Calculated properties

PBEsol gives Ce-activated {Ca₉Lu₂Y₁}[Mg₃Sc₃Al₂](Si₁₂)O₄₈ a host lattice constant of 12.032 Å.